Calculated properties

Ti2IrPtGe2 (space group P-4m2); a learned potential, on slabs that it relaxed and DFT didn't; mean surface energy γ of the equilibrium morphology (slabs relaxed by ML force field, not by DFT): 2.05 J/m2; Wulff area fraction of the main facet family from slabs relaxed with a machine-learning potential but not with DFT: 50 %; flatness of the Wulff polyhedron based on surface slabs relaxed only with a machine-learned force field: 1.02; elongation of the Wulff construction from slabs optimized with a machine learning interatomic potential but not with DFT: 1; Wulff shape sphericity (MLIP-relaxed slabs, no DFT relaxation): 0.96